r²SCAN+rVV10 gives amorphous Ge0.43Te0.39Sb0.18 (remark: a learned potential made the glass) a mass per unit volume of 5.658 g/cm^3, a modulus of elasticity in tension of 32.615 GPa, a CN_avg of 3.107, an average bond length d_avg of 2.697 Å and a formation energy of 0.085 eV atom⁻¹.
DFT-HSE06 predicts that trigonal Sr3CuFe2O9 [#164] has a theoretical band gap of 0.00 eV.
rev-vdW-DF2 predicts that Y3As2Bi [P-3m1] has an E_f of -1.38 eV atom⁻¹.
r²SCAN+rVV10 with HSE06 band edges gives the cubic Ca3BiN(100)/monoclinic BiVO4(010) heterojunction a VBM of Ca3BiN relative to BiVO4 of 2.95 eV and a CBM of Ca3BiN relative to BiVO4 of 0.515 eV.
HSE06 with spin–orbit coupling predicts that conduction electrons in orthorhombic K2NaInP2 [#72] has a maximum S²σ/τ at 300 K of 7.6 ×10¹⁰ W/(m K² s), a maximum S²σ/τ at 600 K of 28 ×10¹⁰ W/(m K² s) and a maximum S²σ/τ at 900 K of 49 ×10¹⁰ W/(m K² s).
DFT-HSE06 gives interstitial Se in rock-salt BaSe [Fm-3m] (remark: further charges may be stable) a transition level (0/2+) above Ev of 0.41 eV, a transition level (0/2+) below Ec of 2.39 eV, a transition level (2−/0) above Ev of 2.61 eV and a transition level (2−/0) below Ec of 0.20 eV.
DFT-HSE06 gives cubic LiZrIrGe [#216] a theoretical direct band gap of 2.769 eV, an orientationally averaged effective hole mass (harmonic average) of 0.586 m_0, a Voigt–Reuss–Hill shear modulus of 81.13 GPa, an E_VRH of 209.3 GPa, a single-crystal elastic constant C11 of 235.6 GPa and a single-crystal elastic constant C12 of 131.5 GPa.
DFT-r2SCAN gives hexagonal Zr5CdPb3 [#193] a shear modulus μ of 57 GPa and a modulus of elasticity in tension of 145 GPa.
DFT-r2SCAN gives triclinic Ba3Ge2B6O16 [#2] a static relative permittivity of 9.0.
DFT-HSE06 predicts that tetragonal Ni12In3Sn [#123] has a theoretical band gap of 0.00 eV.
DFT-PBEsol gives tetragonal Fe2PdB2 [#127] a volume of 9.3 Å³ per atom.
r²SCAN+rVV10 gives orthorhombic Zn(NH3)CO3 [#33] a main component Vzz of the EFG tensor at N of -4.22 ×10²¹ V/m², an asymmetry parameter of the electric field gradient at N of 0.04, a N NQCC (absolute value) of 2.08 MHz and a highest nuclear quadrupole resonance frequency of nitrogen of 1.58 MHz.
HSE06 with spin–orbit coupling gives holes in wurtsalt ZnZrN2 [P3m1] a Seebeck coefficient (1e+18 cm⁻³ doping, 900 K) of 687 μV/K, a Seebeck coefficient (1e+19 cm⁻³ doping, 900 K) of 490 μV/K, a Seebeck coefficient (1e+20 cm⁻³ doping, 900 K) of 298 μV/K and a Seebeck coefficient (1e+21 cm⁻³ doping, 900 K) of 152 μV/K.
r²SCAN+rVV10 predicts that monoclinic Sr2ZnSbN [#11] has a theoretical direct band gap with SOC of 1.12 eV.
DFT-r2SCAN gives CaMnIn5 [P4/mmm] (remark: metallic, and in good metals electrons carry most of the heat) a B/G of 1.86, a longitudinal elastic wave velocity (vl) of 3.48 km s⁻¹, a transverse speed of sound of 1.95 km s⁻¹, a mean sound velocity vm of 2.17 km s⁻¹, a Debye temp. of 223 K and a theoretical minimum κL of 0.49 W/mK.
DFT-r2SCAN gives Ti4AsN2S [P-6m2] a second-order elastic constant C11 of 337 GPa, a second-order elastic constant C12 of 103 GPa, a second-order elastic constant C13 of 122 GPa, a second-order elastic constant C33 of 365 GPa and a second-order elastic constant C44 of 151 GPa.
DFT-r2SCAN predicts that trigonal La2AgIn3 [#156] (at 3 GPa) has a lowest ω_opt(Γ) (< 0 if imaginary) of 79.65 cm-1.
r²SCAN with the coupling to phonons predicts that Hf3InC2 MAX phase has a r2SCAN Sommerfeld coefficient of 4.07 mJ/(mol K²).
r²SCAN+D3(BJ)-ATM gives rhombohedral MgAgCl3 [#148] (+1.5% biaxial strain in the (0001) plane) a theoretical direct band gap of 3.755 eV.
DFT-r2SCAN gives tetragonal Ba2PdO2F2 [#139] a current spin polarization of -6 %.
r²SCAN+rVV10 gives hexagonal RaCuAs [#194] a volume of 26.3 Å³ per atom.
r²SCAN+rVV10 gives tetragonal Ti4Cr4C3N [#107] a mean density of states in a window of roughly ±0.4 eV centred on EF of 0.382 states/eV per atom and a TiCrN–TiCrC mixing energy (P4/nmm endmembers as reference) of -6.015 meV atom⁻¹.
DFT-r2SCAN predicts that trigonal SrRh2P2 [#154] has a lattice constant a of 6.732 Å and a lattice parameter c of 7.057 Å.
DFT-r2SCAN gives tetragonal Sc2TiSnC [#123] a Ti spin moment magnitude (with SOC) of 0.55 Bohr magnetons.
DFT-r2SCAN gives rhombohedral Sr3Nb2O8 [#166] a volume of 15.7 Å³ per atom.
r²SCAN with HSE06 band edges predicts that Na_i in tetragonal NaI3O8 [#81] (in equilibrium with the phases into which the crystal would decompose) (remark: further charges may be stable) has an energy of defect formation with the Fermi level at the gap centre of 1.36 eV.
DFT-r2SCAN predicts that cubic Cs2LiIrCl6 [#225] has a theoretical direct band gap of 1.812 eV.
r²SCAN+rVV10 predicts that full-Heusler Co2FeAl(111) deposited on hexagonal Ta3AlC2(0001) has a work of separation of 4.79 J/m^2, a shortest film–substrate distance of 2.29 Å and a contact potential Vc of -0.92 eV.
r²SCAN+U predicts that a (210)-oriented betaI-Li2CoSiO4 surface (outermost layer 2 Li, subsurface 2 O) has a shift of the outer Li atoms toward the vacuum, relative to the slab midplane of -0.12 Å.
DFT-r2SCAN gives a (0001)-oriented hexagonal AgF surface [#194] (outermost layer half a layer of F, subsurface Ag) a shift of the outer F atoms toward the vacuum, relative to the slab midplane of -0.49 Å.
MACE-MPA-0 (machine-learned potential) gives trigonal HfMo3V2N6 [#156] a Voigt–Reuss–Hill shear modulus of 150.5 GPa, an E_VRH of 392.4 GPa, a single-crystal elastic constant C11 of 503.6 GPa, a single-crystal elastic constant C12 of 214.8 GPa, a single-crystal elastic constant C13 of 236.7 GPa and a single-crystal elastic constant C33 of 634.4 GPa.
DFT-r2SCAN predicts that orthorhombic K2ZrSe3 [#36] has a crystal density of 3.42 g/cm^3, a formation energy ΔEcp relative to the most competing phases of 6 meV atom⁻¹ and an energy of cohesion of 4.08 eV atom⁻¹.